Calculated properties

Calculations on RbNa3Ag2Bi2 (Pm) with r2SCAN+rVV10 yield an E_above_hull of 54 meV/atom, a cohesive energy E_c of 2.27 eV per atom, a crystal density of 5.45 g/cm3 and an energy of formation including the spin-orbit interaction of -0.303 eV per atom.